Calculated properties

Formula & Space group & Method & Volume of the conventional unit cell [Å³] & Number of formula units Z \\
\hline
orthorhombic Mn$_2$PtNi$_9$ & Cmmm, orthorhombic & SevenNet-0 (machine-learned potential) & 275.9 & 2 \\
vacancy-ordered double perovskite Rb$_2$SeBr$_6$ & - & DFT-LDA & 1031 & 4 \\